Simulation summary

r²SCAN run on Sr3BiO3Cl3 in Pnma, T = 300 K finished: median free path (heat carriers) = 14 nm, median speed (heat carriers) = 1.7 km/s, median lifetime (heat carriers) = 8.2 ps
HSE06+D3 run on Ruddlesden-Popper Ba2SnO4 in I4/mmm finished: formation energy = -2.58 eV/atom
r²SCAN run on CaMg5Ta2O2N6 in Pc finished: electronic permittivity = 6.74, lowest optical vibration at Γ = 87 cm⁻¹, highest vibration at Γ, with the longitudinal shift = 796 cm⁻¹, mean frequency of the polar vibrations = 275 cm⁻¹
r²SCAN run on Sc3MnGa3 in C2/m finished: states at the Fermi level = 0.48 per eV per atom
HSE06 run on Ag2Au3Sc5O10 in C2/m finished: theoretical band gap = 3.08 eV
r²SCAN run on Sc2RuCu in P4/mmm finished: bulk modulus = 115 GPa
r²SCAN run on Na3Al2(PO4)2F3 in Cmc21 finished: electrons per atom (filled shells, Al 3p) = 0.7, band centre from the valence band top (filled shells, Al 3p) = -5.55 eV, electrons per atom (filled shells, P 3p) = 1.1, band centre from the valence band top (filled shells, P 3p) = -5.41 eV, electrons per atom (filled shells, O 2p) = 5.1, band centre from the valence band top (filled shells, O 2p) = -3.05 eV
PET-OMat-S (machine-learned potential) run on Zr4IrGa in I422 finished: lowest optical phonon at the zone centre (negative if imaginary) = 60.68 cm⁻¹
HSE06 run on CsCl-type RhZn finished: volume = 13.4 Å³/atom
r²SCAN run on Ho3RuC4 in Immm finished: density = 9.85 g/cm³, energy above competing phases = 34 meV/atom, states at Fermi level = 0.39 per eV per atom
PBEsol+SOC run on VMoP2 in Pmm2, periodic 3/3 multilayer finished: density of states within about 0.4 eV of the Fermi level = 0.509 states/eV per atom
r²SCAN+rVV10 run on Sb10Se90 glass (at.%) (remark: a learned potential made the glass) finished: harmonic heat capacity (100 K) = 0.222 J/(g K), harmonic heat capacity (150 K) = 0.257 J/(g K), harmonic heat capacity (200 K) = 0.274 J/(g K), harmonic heat capacity (250 K) = 0.282 J/(g K), harmonic heat capacity (300 K) = 0.287 J/(g K), harmonic heat capacity (400 K) = 0.292 J/(g K)
HSE06 run on Ba2SnSb2 in Cmc21 finished: theoretical band gap = 0.40 eV
vdW-DF-cx run on WOCl4 in I4 finished: theoretical band gap = 1.87 eV
r²SCAN run on TaMn3 in P3m1 finished: volume = 14.0 Å³/atom
r²SCAN+rVV10 run on C12H14CoF2N2O8 in C2/m finished: shear modulus = 7.9 GPa, Young's modulus = 21.3 GPa, Poisson ratio = 0.35, density = 1.92 g/cm³, hydrostatic bulk modulus = 21.1 GPa, universal anisotropy index = 8.3